Simulation summary

crystal & space group & theory & result \\
\hline
Ca$_2$Pt$_4$Al$_3$ & Cmce & r2SCAN & E above hull 9 meV atom⁻¹; cohesive energy 5.29 eV/atom; Fermi-level density of states 0.34 per eV per atom; Sommerfeld constant without mass enhancement 7.29 mJ/(mol K²); volumetric mass density 9.76 g/cm³; formation enthalpy with spin-orbit coupling -1.079 eV/atom \\
ScTiAl$_4$ & F$\bar{4}$3m & r2SCAN & E above hull 53 meV atom⁻¹; cohesive energy 4.29 eV/atom; Fermi-level density of states 0.42 per eV per atom; Sommerfeld constant without mass enhancement 5.88 mJ/(mol K²); volumetric mass density 3.27 g/cm³ \\
RhPtAuIn & F$\bar{4}$3m & r2SCAN & E above hull 74 meV atom⁻¹; cohesive energy 4.49 eV/atom; Fermi-level density of states 0.19 per eV per atom; Sommerfeld constant without mass enhancement 1.84 mJ/(mol K²); volumetric mass density 15.36 g/cm³; formation enthalpy with spin-orbit coupling -0.250 eV/atom \\
Y10RuAl3 & P63/mmc & r2SCAN & E above hull 0.0 meV atom⁻¹; cohesive energy 4.47 eV/atom; Fermi-level density of states 0.76 per eV per atom; Sommerfeld constant without mass enhancement 25.1 mJ/(mol K²); volumetric mass density 4.62 g/cm³ \\